First-principles data

spin-polarised G0W0 from r²SCAN (with r²SCAN+U's spin-orbit coupling added) gives TiTcO4 (I41md) (start: r²SCAN) a CBM spin splitting (G0W0+SOC, r²SCAN starting point) of 0.00 eV and an E(lowest empty d) − E_CBM (G₀W₀/r²SCAN + SOC) of 0.00 eV.